Simulation summary

At the r2SCAN+rVV10 level, hexagonal Hf(0001)/hexagonal TaS$_2$(0001) shows a work of separation of 3.38 J m-2, a shortest interatomic distance across the interface of 2.51 Å and a contact potential across the interface of -1.51 eV.
According to r2SCAN with HSE06 band edges, a P-on-Si substitution in Ca$_2$ThSi$_8$O$_{20}$ in I422 (under the most favorable growth conditions for the defect) has a charge-state +1 formation energy (E$_F$ at the VB maximum) of -2.66 eV, a charge-state 0 formation energy (E$_F$ at the VB maximum) of 2.99 eV and a charge-state -1 formation energy (E$_F$ at the VB maximum) of 7.45 eV.
According to r2SCAN+rVV10, GeV$_2$S$_5$ in P$\bar{1}$ (remark: the magnetic order is undecided) has a maximum local magnetic moment of 1.05 Bohr magnetons, a magnetisation μ$_{0M}$ of 0.15 T, an absolute value of the spin polarization at E$_F$ of 20 % and an energetic preference for ferromagnetism over the lowest-lying alternative ordering of 0.0 meV per magnetic atom.
At the PBE0 level, ZrSiO$_4$ in I4$_1$/amd (single point on the r2SCAN geometry) shows a computed minimum direct band gap of 7.51 eV.
At the r²SCAN level, NbCrSi$_4$ in C2/m shows a CIELAB lightness of 76, a CIE a* of -2, a colour coordinate b* of 1 and a C* (CIELAB color) of 2.
At the r2SCAN+rVV10 with HSE06 band edges level, Se vacancy in WMoSe4 in P-6m2 (site 2g at 0 0 0.37) shows an unpaired-electron count n$_{unp}$ at a net charge of 0 of 0.00 and an unpaired-electron count n$_{unp}$ at a net charge of -1 of 1.
At the r2SCAN-L level, SrInClBr$_2$ in P2$_1$/m shows an electron band mass of 1.05 m0.
At the r²SCAN level, hexagonal CoNiP in P-62m shows a real part of the relative permittivity at 633 nm of 6.7 and an ε$_2$ at 633 nm of 21.
According to HSE06 with spin–orbit coupling, holes in zincblende MgS has a Seebeck coefficient at 600 K and a carrier concentration of 1e+18 cm⁻³ of 792 μV/K, a Seebeck coefficient at 600 K and a carrier concentration of 1e+19 cm⁻³ of 594 μV/K, a Seebeck coefficient at 600 K and a carrier concentration of 1e+20 cm⁻³ of 397 μV/K and a Seebeck coefficient at 600 K and a carrier concentration of 1e+21 cm⁻³ of 210 μV/K.
According to r2SCAN+rVV10, HfNb$_6$Cl$_{18}$ in R$\bar{3}$ has an in-plane electron effective mass m*$_{ab}$ of 16 m0 and a m$_e$*[001] of 16 m0.
At the r²SCAN level, PtCuAl in C2/m shows a V/N of 14 A^3/atom.
At the r²SCAN level, CaAu$_{12}$In$_6$ in R$\bar{3}$ shows a Bader partial charge averaged over Ca sites of 1.46 e, a Bader partial charge averaged over Au sites of -0.53 e and a Bader partial charge averaged over In sites of 0.81 e.
At the HSE06 with spin–orbit coupling level, electrons in Y3CuSnS7 in P63 shows a Seebeck coefficient at 600 K and a carrier concentration of 1e+18 cm⁻³ of -639 μV/K, a Seebeck coefficient at 600 K and a carrier concentration of 1e+19 cm⁻³ of -441 μV/K, a Seebeck coefficient at 600 K and a carrier concentration of 1e+20 cm⁻³ of -249 μV/K and a Seebeck coefficient at 600 K and a carrier concentration of 1e+21 cm⁻³ of -82 μV/K.
According to r²SCAN, Y$_2$Cu in Pnma has an elastic stiffness constant C$_{44}$ of 36.4 GPa, an elastic stiffness constant C$_{55}$ of 8.4 GPa and an elastic stiffness constant C$_{66}$ of 36.6 GPa.
At the r²SCAN level, Sc$_8$Ge$_3$AsTe$_4$ in R$\bar{3}$m shows a ρλ product along the least favorable axis of 45.1 ×10⁻¹⁶ Ω m².
At the HSE level, an interstitial H atom in MgCd$_2$Se$_2$S in Cmc2$_1$ shows an E(−/+) - E$_{VBM}$ of 2.05 eV and an E$_{CBM}$ - E(−/+) of 0.42 eV.
According to r2SCAN+rVV10, Ba$_3$Mg$_2$As$_4$ in C2/m has a bulk modulus B$_0$ of 44 GPa.
At the HSEsol level, TiLi3RbS4 in P-1 shows a total magnetic moment per atom of 0.0 Bohr magnetons per atom.
According to r²SCAN, Zr$_5$TaSi$_4$ in P4/m has a modulus of rigidity of 103 GPa and a modulus of elasticity in tension of 252 GPa.
According to r²SCAN, V$_3$W$_2$Si$_3$ in Ibam has a density of states at the Fermi energy including spin-orbit interaction of 0.65 per eV per atom and a cohesive energy with SOC of 5.85 eV atom⁻¹.
According to r²SCAN, Ti$_2$PdAs$_2$ in P6$_3$/mmc has a mean Ti Bader volume of 11.2 Å³, a mean Pd Bader volume of 17.2 Å³ and a mean As Bader volume of 22.3 Å³.
At the r²SCAN level, VNi2Ga on β-Ga2O3(001) shows an interface energy of 1.29 J m-2.
At the GGA-PBEsol level, In substituting for Al (next to 6 Al and 6 Cu) in NiCu2Al2 in R3m (1 in 14) shows an electronic density of states near the Fermi level (within about 0.4 eV) of 0.498 states/eV per atom.
According to r2SCAN+rVV10 shifted to the HSE06 gap, C$_{20}$H$_{12}$N$_6$O$_2$ in P2$_1$/c has an index of refraction along b at a wavelength of 589 nm of 1.82, a refractive index at 589 nm at 43° to the c axis of 2.01 and a real part of the refractive index at 589 nm with the electric field 30° off the a axis of 2.37.